crystal & symmetry & method & unit cell volume [Å³] & number of formula units Z \\
\hline
hexagonal ZrO & P-62m & PBEsol & 75.50 & 3 \\